Hf2RhZn (P4/mmm) by r²SCAN → E_hull 65 meV per atom, cohesive energy per atom 5.44 eV per atom, density of states at the Fermi level 0.59 per eV per atom, unrenormalized Sommerfeld coefficient γ_0 5.60 mJ/(mol K²), D_calc 12.46 g/cm3, formation energy per atom including spin-orbit coupling -0.535 eV per atom